## NiAs-type PtBi
DFT-PBEsol results
unit cell volume: 90.53 Å³
number of atoms in the cell: 4

## Na3As-type K3As in P63/mmc, #194
DFT-PBE results
unit cell volume (Z = 2): 308.9 Å³

## Zr2Ir3CuSi4 in P-4m2, #115
optPBE-vdW results
unit cell volume (Z = 1): 159.8 Å³
volume per atom: 15.98 Å³

## Na2AuO2 in I4/mmm, #139
DFT (r2SCAN) results
unit cell volume: 146.0 Å³
number of atoms in the cell: 10

## Ta2Nb2Pt in Cm, #8
hybrid DFT (HSE06) results
unit cell volume (Z = 2): 173.0 Å³

## MoAu7 in P-6m2
hybrid DFT (HSE06) results
unit cell volume (8 atoms): 137.9 Å³

## In5Bi3 in I4/mcm, #140
DFT-PBEsol results
unit cell volume: 892.8 Å³
number of formula units Z: 4

## Mg3RhCu2 in P-3m1, #164
DFT-PBEsol results
unit cell volume: 89.23 Å³
number of formula units Z: 1

## pyrite-type GeN2 in Pa-3
DFT (LDA) results
unit cell volume (12 atoms): 100.6 Å³

## NdPd2Ag5 in I4/mmm, #139
DFT (r2SCAN) results
unit cell volume: 581.1 Å³
number of formula units Z: 4

## InBPAs in Pm, #6
DFT (LDA) results
unit cell volume (8 atoms): 147.1 Å³

## TlInAl2Po4 in I422, #97
DFT-PBEsol results
unit cell volume (Z = 2): 497.3 Å³

## CsBe4P3 in P4/mmm, #123
WC results
unit cell volume (Z = 1): 133.3 Å³
volume per atom: 16.66 Å³

## LuCoGe3 in I4mm
DFT (LDA) results
unit cell volume: 163.8 Å³
number of atoms in the cell: 10
volume per atom: 16.38 Å³

## rock-salt TaC in Fm-3m
PW91 results
unit cell volume (8 atoms): 90.22 Å³
volume per atom: 11.28 Å³

## P2Se5 in P21/c, #14
r²SCAN+D4 results
unit cell volume: 761.9 Å³
number of atoms in the cell: 28

## Tl2MoO6 in P-1, #2
DFT (r2SCAN) results
unit cell volume (18 atoms): 242.8 Å³
volume per atom: 13.49 Å³

## MnIn8Si7O28 in Cm
B3LYP results
unit cell volume (88 atoms): 1089 Å³
volume per atom: 12.37 Å³

## Rh2In2Sn in P3m1, #156
DFT-PBEsol results
unit cell volume: 94.35 Å³
number of formula units Z: 1

## Cu3As in P6322, #182
DFT (LDA) results
unit cell volume: 113.6 Å³
number of atoms in the cell: 8

## NbWO4 in Cmmm, #65
DFT-PBEsol results
unit cell volume: 136.0 Å³
number of formula units Z: 2

## (SBr2Cl)(SO3Cl) in P-1, #2
r²SCAN+D4 results
unit cell volume: 431.6 Å³
number of atoms in the cell: 18

## AgNi3In2 in P-6m2
DFT-PBEsol results
unit cell volume: 97.59 Å³
number of atoms in the cell: 6

## AuSn4Sb5 in I4/mmm
r²SCAN+rVV10 results
unit cell volume: 544.4 Å³
number of formula units Z: 2

## Zn2PbO4 in Fd-3m, #227
SevenNet-0+D3(BJ) (machine-learned potential) results
unit cell volume: 704.0 Å³
number of formula units Z: 8

## Sc5TiRu8In2 in P2/m
MACE-MPA-0 (machine-learned potential) results
unit cell volume: 262.6 Å³
number of formula units Z: 1
volume per atom: 16.41 Å³

## La2Pd2Cd in P4/mbm, #127
DFT (r2SCAN) results
unit cell volume: 247.4 Å³
number of formula units Z: 2

## Ba3Ca3SnBi2 in P-62m, #189
r²SCAN+rVV10 results
unit cell volume: 340.7 Å³
number of atoms in the cell: 9

## ZnSnS2 in P4mm, #99
DFT (LDA) results
unit cell volume: 334.5 Å³
number of atoms in the cell: 16

## LaNbO4 in Cmmm, #65
SevenNet-0 (machine-learned potential) results
unit cell volume: 183.5 Å³
number of atoms in the cell: 12

## B2 TlCl
vdW-DF-cx results
unit cell volume: 54.22 Å³
number of formula units Z: 1

## Li2CrNbV2O8 in C2/c, #15
DFT (r2SCAN) results
unit cell volume (Z = 4): 588.6 Å³